Computed values

crystal	space group	system	theory	theoretical band-gap energy [eV]	measured
cubic InLiGe	F-43m	in the unit cell of LiInSn	DFT-PBEsol	0.00	-
monoclinic Ge3Se2Br2	P21	-	DFT-HSE06	1.50	-
zincblende ZnS	-	-3% uniaxial strain parallel to [001]	GW (G₀W₀@PBE)	3.30	unstrained ZnS (β, zincblende, F-43m): band gap 3.84 eV
orthorhombic TiP2S6	Fdd2	-	DD-r2SCANH	2.81	-
tetragonal Zn2CdO3	I4/mmm	-	DFT-PBEsol	0.00	-
tetragonal LaRbTe4	P4/nbm	-	DFT-HSE06	1.00	-
monoclinic LuOHCl2	C2/m	-	DFT-HSE06	6.71	-
tetragonal MgK2H4	I4/mmm	-	DFT-HSE06	4.54	-
tetragonal PdCoFe	I4mm	-	DFT-PBEsol	0.00	-
BeO	Fm-3m	-	DFT-HSE06	10.39	BeO (adamantine): band gap 10.5 eV (300 K)
monoclinic Nb2LuLaO8	C2	-	HSE06@PBE	5.67	-
trigonal Ru2CrVN4	P3m1	-	DFT-PBEsol	0.00	-